1. Ta6NbRu5 (Immm): DFT (r2SCAN) volume of the unit cell 383.3 Å³, number of atoms in the cell 24
2. LaMg9Pd2 (I41/amd): DFT (r2SCAN) volume of the unit cell (48 atoms) 1039 Å³, volume per atom 21.65 Å³